We ran DFT-r2SCAN on N₁₆Zr₁₅ (Im-3m, cubic) and found that its unit cell volume (Z = 2) is 764.5 Å³.